Formula  Symmetry  Functional  Smallest same-spin direct gap from G0W0 on top of HSE06 [eV]  Spin splitting of the conduction band edge (HSE06+G0W0) [eV]  G0W0 quasiparticle band gap with an HSE06 starting point [eV]  VBM spin splitting (G0W0, HSE06 starting point) [eV]
Co4SrO8  C2/m  G₀W₀@HSE06  2.43  0.00  2.24  0.00